Crystal, Symmetry, Functional, Energy above the convex hull [meV per atom], Atomisation energy per atom [eV/atom], Density [g/cm³]
K3InF4, "Pmn21, orthorhombic", r2SCAN meta-GGA, 71, 3.70, 3.28